Calculated properties

1. InGaSe3 (Cc): r²SCAN volume per atom 28 Å3/atom
2. RbB3O5 (P2_12_12_1): r2SCAN+rVV10 magnetization M 0.0 μB/atom
3. NaSc4Se5 (R-3m): r2SCAN+rVV10, from the optical spectrum Drude plasma frequency 3.54 eV
4. MnCoMgF6 (P4_2nm): r2SCAN+U density ρ 3.91 g/cm^3, signed distance to the hull of all other phases (positive above) 6 meV/atom
5. TaSiC2 (P3m1): PBE ρ0λ within the basal plane 14.79 10⁻¹⁶ Ω m², ρλ product along [001] 12.70 10⁻¹⁶ Ω m²
6. Ni2Na5O7 (C2/m): r2SCAN+U (remark: the magnetic order is undecided) magnetization M 0.1 μB/atom
7. TaPdKSe3 (Cmcm): optB86b-vdW magnetization M 0.0 μB/atom
8. RhK2N2 (P-3m1): r²SCAN density ρ 3.07 g/cm^3, signed distance to the hull of all other phases (positive above) -36 meV/atom, atomization energy per atom 3.50 eV atom⁻¹, Fermi-level density of states 0.20 per eV per atom